DFT results

With r2SCAN meta-GGA, we obtain for GdCu8Mg3VSi3Te4Se12 in Pm, monoclinic a cell volume of 748.8 Å³ and a number of formula units Z of 1.
Calculations on ZrAlGe in Cmcm, orthorhombic with r2SCAN meta-GGA yield a cell volume (Z = 4) of 219.1 Å³.